DFT results

SnIn$_2$CdO$_6$ in R3, under uniaxial strain of +1.5% in the [1$\bar{1}$00] direction by HSE → theoretical band gap 2.5 eV
orthorhombic FeYO$_3$, based on the r²SCAN + U crystal structure by G₀W₀@HSE06 with spin-orbit coupling → theoretical band gap 4.3 eV [experimental value: band gap 2.6 eV (n-type)]